DFT results

K3NaHg2F9 (space group P-3m1); DFT (r2SCAN); Js 0.046 T; electron spin polarisation at εF -100 %